Calculated properties

hybrid DFT (HSE06) predicts that tetragonal Bi₂TaO₈As (I-4) has a calculated minimum vertical gap between the valence and conduction bands of 4.75 eV.
DFT (PBEsol) gives rhombohedral GaBP₂ (R3m) an elastic stiffness constant C13 of 50.60 GPa, an elastic stiffness constant C33 of 282.3 GPa, an elastic stiffness constant C44 of 73.30 GPa, a Voigt-Reuss-Hill Poisson ratio ν_VRH of 0.209, a Vickers hardness predicted by an empirical model of 12.17 GPa and a polycrystalline longitudinal sound velocity of 7.608 km s⁻¹.
DFT (r2SCAN) gives Na2MnH2O (Cc) an energy relative to competing phases of 22 meV/atom.
DFT (r2SCAN) gives LaH2F (P6/mmm) a softest optical mode frequency at q = 0 (negative if unstable) of 60.95 cm-1 and a relative permittivity εr (electronic contribution, averaged over directions) of 3.563.